Computed values

compound	space group	method	result
rock-salt PbTe	-	SCAN	volume of the unit cell (Z = 4) 272.7 Å³
Ti3CuAl2	Pm	PBEsol	volume of the unit cell 91.81 Å³; number of formula units Z 1